DFT results

- MnNi4Al3 in R-3m: r2SCAN cell volume V (hexagonal axes) 284.4 Å³, number of atoms in the cell 24
- Te2Se in P63mc: HSE06+D3(BJ) cell volume V (6 atoms) 167.2 Å³
- orthorhombic MnFeNi6 in Pmm2, #25: MACE-MPA-0 (machine-learned potential) cell volume V (Z = 1) 90.05 Å³, volume per atom 11.26 Å³
- monoclinic ZnSiO3 pyroxene: r²SCAN+rVV10 cell volume V 435.2 Å³, number of atoms in the cell 40
- tetragonal CaMgNH in I41md, #109: PBE+D3(BJ) cell volume V (Z = 4) 207.9 Å³, volume per atom 12.99 Å³
- SrZrAs2O8 in C2/m: PET-OMAD-S+D3(BJ) (machine-learned potential) cell volume V (Z = 2) 350.0 Å³
- Ga24Si5CO48 in P2/m: r²SCANh cell volume V (78 atoms) 812.8 Å³
- BAlP2 in R3m: PBE+D3(BJ) cell volume V (hexagonal axes) 188.2 Å³, number of atoms in the cell 12